{"compound": "monoclinic silver telluride (Ag₂Te)", "space_group": "P2₁/c, No. 14", "method": "HSE06", "net magnetic moment μ [μ_B/atom]": 0.00}
{"compound": "orthorhombic La4 O4 Te3", "space_group": "Amm2, No. 38", "method": "HSE06", "net magnetic moment μ [μ_B/atom]": 0.00}
{"compound": "PbPt2O4", "space_group": "P-1", "method": "r2SCAN", "net magnetic moment μ [μ_B/atom]": 0.00}
{"compound": "tetragonal Br1 Cl1 Cs2 O4", "space_group": "I4̄2m, No. 121", "method": "r2SCAN", "net magnetic moment μ [μ_B/atom]": 0.00}
{"compound": "tetragonal molybdenum phosphide (MoP)", "space_group": "I4₁md, No. 109", "method": "r2SCAN", "net magnetic moment μ [μ_B/atom]": 0.00}
{"compound": "tetragonal B2 Be2 Nb1", "space_group": "I4/mmm, No. 139", "method": "r2SCAN", "net magnetic moment μ [μ_B/atom]": 0.00}
{"compound": "orthorhombic As2 Cu1 La1", "space_group": "Fmm2, No. 42", "method": "r2SCAN", "net magnetic moment μ [μ_B/atom]": 0.00}
{"compound": "tetragonal Cu1 O1 S1 Y1", "space_group": "P4/nmm, No. 129", "method": "r2SCAN", "net magnetic moment μ [μ_B/atom]": 0.00}
{"compound": "Y2AgI2", "space_group": "P-3m1", "method": "PBE", "net magnetic moment μ [μ_B/atom]": 0.00}
{"compound": "rhombohedral As1 Ga3 O7", "space_group": "R3m, No. 160", "method": "HSE06", "net magnetic moment μ [μ_B/atom]": 0.00}
{"compound": "tetragonal Au2 Ca1 Ga2", "space_group": "I4/mmm, No. 139", "method": "r2SCAN", "net magnetic moment μ [μ_B/atom]": 0.00}
{"compound": "tetragonal Al2 Cu3 Re1", "space_group": "P4/nmm, No. 129", "method": "r2SCAN+rVV10", "net magnetic moment μ [μ_B/atom]": 0.00}